rSCAN gives trigonal AlIn2As3 (space group P-3m1) a cell volume of 128.1 Å³, a number of formula units Z of 1 and a volume per atom of 21.36 Å³. r2SCAN predicts that cubic SnAuLu (space group F-43m) has a cell volume of 287.9 Å³ and a number of formula units Z of 4. PET-OMat-S (machine-learned potential) predicts that rhombohedral Co3NbSi4 (space group R3) has a cell volume (hexagonal axes, 24 atoms) of 302.5 Å³. HSE06 gives Mg3HgTe4 (space group P-43m) a cell volume of 273.0 Å³ and a number of formula units Z of 1. BLYP gives hexagonal MoScC2 (space group P63/mmc) a cell volume of 92.80 Å³ and a number of atoms in the cell of 8. r2SCAN+D3(BJ) predicts that monoclinic C5H10N2O2 (space group C2/c) has a cell volume of 553.6 Å³ and a number of formula units Z of 4. r2SCAN predicts that rhombohedral Sn2ZnMnO6 (space group R3) has a cell volume (hexagonal axes, Z = 3) of 351.4 Å³. AM05 gives Mg2SnGeO6 (space group R3) a cell volume (hexagonal axes, 30 atoms) of 322.5 Å³ and a volume per atom of 10.75 Å³. r2SCAN predicts that ErNiGe2 (space group Immm) has a cell volume of 547.5 Å³ and a number of atoms in the cell of 32. optB88-vdW gives hexagonal close-packed elemental tantalum a cell volume of 37.33 Å³ and a number of atoms in the cell of 2. PBEsol gives orthorhombic Ta4LiNaK2O12 (space group Amm2) a cell volume (40 atoms) of 500.1 Å³. GFN1-xTB (tight binding) predicts that orthorhombic AlB5P6 (space group Amm2) has a cell volume of 422.2 Å³, a number of atoms in the cell of 24 and a volume per atom of 17.59 Å³.